Simulation summary

monoclinic RuSr2TlO6 [C2/m]
functional: DFT (r2SCAN)
average partial charge on thallium by Bader partitioning: 1.63 e
average partial charge on strontium by Bader partitioning: 1.64 e
average partial charge on ruthenium by Bader partitioning: 2.13 e
average partial charge on oxygen by Bader partitioning: -1.17 e

rhombohedral AgRaF6 [R-3m]
functional: DFT (r2SCAN)
J_s: 0.093 T
electron spin polarisation at ε_F: 100 %

orthorhombic CrGaNiO4 [Imma]
functional: r2SCAN+U
paramagnetic Curie–Weiss temperature: -72 K

monoclinic Au2Ba8Si [Cm]
functional: DFT (r2SCAN)
number of electrons in occupied 5p states per Ba atom: 6.0
DOS-weighted average of E − E_F over occupied Ba 5p states: -14.54 eV
number of electrons in occupied 5d states per Au atom: 9.8
DOS-weighted average of E − E_F over occupied Au 5d states: -4.58 eV
number of electrons in occupied 3p states per Si atom: 4.3
DOS-weighted average of E − E_F over occupied Si 3p states: -1.22 eV